First-principles data

- LaCdGa in P6_3/mmc, no. 194: PBEsol unit cell volume (6 atoms) 147.1 Å³, volume per atom 24.52 Å³
- NaGaS2 in I-42d, no. 122: HSE06 unit cell volume 369.1 Å³, number of atoms in the cell 16
- BaTiSe3 in P3m1, no. 156: PBEsol unit cell volume 131.1 Å³, number of formula units Z 1
- MnCo5Ni2 in I4/mmm, no. 139: r2SCAN unit cell volume 177.5 Å³, number of formula units Z 2, volume per atom 11.09 Å³
- CeAcSc2O6 in Pmc21: r²SCAN+U unit cell volume (Z = 2) 271.0 Å³
- MgPd2Zn in Immm, no. 71: r2SCAN unit cell volume 117.4 Å³, number of formula units Z 2
- RbMnCl3·2H2O in P-1, no. 2: r²SCAN+U unit cell volume (22 atoms) 357.9 Å³
- purple gold (AuAl2): EAM (force field) unit cell volume (12 atoms) 238.5 Å³
- C12H21NO in P2_1, no. 4: r²SCAN+rVV10 unit cell volume (70 atoms) 531.3 Å³
- Li2MnV(PO4)2F2 in P-1, no. 2: r²SCAN+U unit cell volume (16 atoms) 174.4 Å³
- Sr4Ir4AlGaSi2 in I4mm, no. 107: PET-MAD-S 1.6 (machine-learned potential) unit cell volume (24 atoms) 565.7 Å³
- Mg4Cu5Zn in P4/mmm, no. 123: r2SCAN unit cell volume 146.0 Å³, number of formula units Z 1, volume per atom 14.60 Å³
- Hf3Ni2CuAl3 in P-62m, no. 189: r2SCAN unit cell volume 140.9 Å³, number of formula units Z 1, volume per atom 15.66 Å³
- NbCO4 in Cmm2: r²SCAN+rVV10 unit cell volume 381.1 Å³, number of formula units Z 4, volume per atom 15.88 Å³
- TaCu in Pnma, no. 62: PBEsol unit cell volume (Z = 4) 117.3 Å³, volume per atom 14.67 Å³
- V2AlO4 in Imma, no. 74: r2SCAN unit cell volume 287.7 Å³, number of formula units Z 4
- LaMg2MnGaP4 in Pnma, no. 62: r²SCAN+rVV10 unit cell volume 799.2 Å³, number of formula units Z 4
- HgZn6Se7 in R3m, no. 160: Stillinger-Weber (force field) unit cell volume (hexagonal axes, 42 atoms) 986.4 Å³, volume per atom 23.49 Å³
- VTiSi2 in Cmmm, no. 65: vdW-DF-cx unit cell volume 109.1 Å³, number of atoms in the cell 8
- BaCa11Si4Se10 in P2_1/m, no. 11: r2SCAN unit cell volume 1375 Å³, number of formula units Z 2, volume per atom 26.44 Å³
- TiRuNi3Al3 in Amm2, no. 38: SevenNet-l3i5 (machine-learned potential) unit cell volume 206.4 Å³, number of atoms in the cell 16
- W2MoO9 in P-3m1: SevenNet-l3i5 (machine-learned potential) unit cell volume 172.4 Å³, number of atoms in the cell 12
- fluorite-type PtGa2: WC unit cell volume (Z = 4) 208.0 Å³, volume per atom 17.33 Å³
- HfTiTaN3 in I4mm, no. 107: PBEsol unit cell volume (Z = 2) 125.9 Å³
- CdZnSSe in P3m1: Stillinger-Weber (force field) unit cell volume 189.7 Å³, number of formula units Z 2
- MgSnGe2N4 in Cm, no. 8: PBEsol unit cell volume 213.2 Å³, number of formula units Z 2, volume per atom 13.32 Å³
- Rb2TlLuF6 in P2_1/c, no. 14: HSE06 unit cell volume (20 atoms) 423.0 Å³
- Ba15HfZr4Ti12O48 in P1: r2SCAN unit cell volume 1078 Å³, number of atoms in the cell 80, volume per atom 13.48 Å³
- Co3Ge2 in P-6m2: PET-OMat-S (machine-learned potential) unit cell volume (5 atoms) 65.04 Å³
- Ba2CdS3 in Pnma, no. 62: r²SCAN+rVV10 unit cell volume (24 atoms) 669.1 Å³
- Ru5PtAg4Cu4 in P-1, no. 2: PBEsol unit cell volume (Z = 1) 195.8 Å³
- Ga3B4N4P3 in R3m, no. 160: r²SCAN+rVV10 unit cell volume (hexagonal axes) 472.7 Å³, number of atoms in the cell 42